* Sr2GaGeN (P21/m), at 600 K: r2SCAN lattice thermal conductivity 1.9 W/(m K), isotopically pure lattice thermal conductivity 1.9 W/(m K), lattice thermal conductivity in 100 nm grains 1.5 W/(m K), lattice thermal diffusivity 1.1 mm²/s, isochoric heat capacity 1.73 MJ/(m³ K), heat capacity weighted anharmonic linewidth percent of frequency 4.3
* orthorhombic Ba2BiMnS5 (Cmc21, no. 36), at 300 kelvin: r2SCAN+rVV10 lattice thermal conductivity 1.1 W/(m K), isotopically pure lattice thermal conductivity 1.1 W/(m K), lattice thermal conductivity in 100 nm grains 0.91 W/(m K), lattice thermal diffusivity 0.75 mm²/s, isochoric heat capacity 1.48 MJ/(m³ K), heat capacity weighted anharmonic linewidth percent of frequency 4.3
* orthorhombic LiH2AsO4 (Pna21, no. 33), at 300 kelvin: r2SCAN lattice thermal conductivity 1.9 W/(m K), isotopically pure lattice thermal conductivity 1.9 W/(m K), lattice thermal conductivity in 100 nm grains 1.5 W/(m K), lattice thermal diffusivity 0.90 mm²/s, isochoric heat capacity 2.10 MJ/(m³ K), heat capacity weighted anharmonic linewidth percent of frequency 4.7
* Li2NiW2O8 (P-1), at 300 K: r2SCAN+U lattice thermal conductivity 5.7 W/(m K), isotopically pure lattice thermal conductivity 5.8 W/(m K), lattice thermal conductivity in 100 nm grains 4.1 W/(m K), lattice thermal diffusivity 1.9 mm²/s, isochoric heat capacity 2.94 MJ/(m³ K), heat capacity weighted anharmonic linewidth percent of frequency 1.9